Calculated properties

DFT-r2SCAN gives YIr3Cu2 (P6/mmm) a resistivity times mean free path along worst axis of 19.3 ×10⁻¹⁶ Ω m².
DFT-r2SCAN gives hexagonal HfCuGa (P6₃/mmc) a resistivity times mean free path along worst axis of 11.6 ×10⁻¹⁶ Ω m².
DFT-r2SCAN predicts that tetragonal SrGe₃ (I4/mmm) has a resistivity times mean free path along worst axis of 42.8 ×10⁻¹⁶ Ω m².
DFT-r2SCAN predicts that NbFe4P2 (P42/mnm) has a resistivity times mean free path along worst axis of 23.1 ×10⁻¹⁶ Ω m² and a spin polarisation of current of 1 %.
DFT-r2SCAN gives orthorhombic Y₂Rh₅B₄ (Fmmm) a resistivity times mean free path along worst axis of 31.7 ×10⁻¹⁶ Ω m².
DFT-r2SCAN gives tetragonal La₂Cu₂AsO₂Te (P4mm) a resistivity times mean free path along worst axis of 816 ×10⁻¹⁶ Ω m².
DFT-r2SCAN predicts that orthorhombic Tb₂Ni₂In (Cmmm) has a resistivity times mean free path along worst axis of 30.3 ×10⁻¹⁶ Ω m².
DFT-r2SCAN predicts that monoclinic Hf₂ZrNiPd₃As₄ (Pm) has a resistivity times mean free path along worst axis of 204 ×10⁻¹⁶ Ω m².